DFT results

Formula, Symmetry, System, Functional, Frequency at 50% cumulative lattice thermal conductivity [1/cm], Frequency at 90% cumulative lattice thermal conductivity [1/cm]
Ca₃AsN, "Pnma, No. 62", at 600 K, r2SCAN, 137, 398